Calculated properties

| Crystal | Space group | Theory | Result |
|---|---|---|---|
| C$_{14}$H$_{16}$O$_4$S | P$\bar{1}$, no. 2 | r2SCAN+rVV10 shifted to the HSE06 gap | direct absorption edge (α = 1 μm⁻¹) 4.35 eV; theoretical absorption edge offset above E$_g$ 0.04 eV; direct absorption edge (α = 10 μm⁻¹) 4.69 eV; direct absorption coefficient at 589 nm 0.00 per μm; η$_{max}$ of an ideal 0.5 μm thick solar cell (direct transitions only) 0.0 % |
| Ge$_4$Ni$_4$Pr$_3$ | Immm, no. 71 | r2SCAN | interband contribution to ε$_2$ at 0.5 eV 78; interband contribution to ε$_2$ at 0.75 eV 54; interband contribution to ε$_2$ at 1 eV 34; interband contribution to ε$_2$ at 1.25 eV 27; interband contribution to ε$_2$ at 1.5 eV 21; interband contribution to ε$_2$ at 2 eV 13 |